{"compound": "BaMo₄O₁₆P₂", "space_group": "I4̄2m, #121", "method": "r²SCAN", "unit-cell volume (Z = 2) [Å³]": 628.8}
{"compound": "BiBa2NbO6", "space_group": "P4/mmm", "method": "MACE-MPA-0 (machine-learned potential)", "unit-cell volume (Z = 1) [Å³]": 163.8}
{"compound": "GeMn₃", "space_group": "P6₃/mmc, #194", "method": "SOGGA", "unit-cell volume [Å³]": 91.32, "number of formula units Z": 2}
{"compound": "Al₇Re₈Si₉", "space_group": "P4mm, #99", "method": "r²SCAN", "unit-cell volume (Z = 1) [Å³]": 321.8}
{"compound": "Ca₉N₈Sr₃", "space_group": "R3̄, #148", "method": "r2SCAN+U", "unit-cell volume (hexagonal axes) [Å³]": 2347, "number of formula units Z": 6, "volume per atom [Å³]": 19.56}
{"compound": "X2-Y2SiO5", "space_group": "C2/c", "method": "r²SCAN", "unit-cell volume (Z = 8) [Å³]": 857.6}
{"compound": "Mg2PbAs2", "space_group": "Pnma", "method": "r2SCAN+rVV10", "unit-cell volume (Z = 4) [Å³]": 511.8, "volume per atom [Å³]": 25.59}
{"compound": "SbTeTh", "space_group": "P4/nmm, #129", "method": "r2SCAN+rVV10", "unit-cell volume [Å³]": 178.9, "number of atoms in the cell": 6, "volume per atom [Å³]": 29.82}
{"compound": "BaCClNS", "space_group": "P2₁/m, #11", "method": "SevenNet-l3i5 (machine-learned potential)", "unit-cell volume [Å³]": 245.5, "number of formula units Z": 2}
{"compound": "C₆H₆N₄S₄", "space_group": "C2/c, #15", "method": "r2SCAN+rVV10", "unit-cell volume (80 atoms) [Å³]": 988.8}
{"compound": "Ir₆Mn₆Re", "space_group": "Immm, #71", "method": "r²SCAN", "unit-cell volume (26 atoms) [Å³]": 359.3}
{"compound": "MoS₂Se₂W", "space_group": "Pm, #6", "method": "PBE+D3(BJ)", "unit-cell volume (12 atoms) [Å³]": 223.7, "volume per atom [Å³]": 18.64}